Formula, Symmetry, Method, Result
Ba3CaBiTe2Br, Immm, HSE06, mass density 5.049 g/cm^3; mean distance to the closest neighbouring atom 3.342 angstrom; a 6.832 angstrom; cell parameter along the b axis 6.993 angstrom; unit-cell edge length c 13.72 angstrom; average nearest-neighbor distance around Ba (CN = 6) 3.469 angstrom
lead nickel protactinium sulfide Pb2NiPaS5, Cmc21, r²SCAN, distance between the nearest nickel and sulfur atoms 2.26 angstrom; distance between the nearest protactinium and sulfur atoms 2.66 angstrom; distance between the nearest lead and sulfur atoms 2.85 angstrom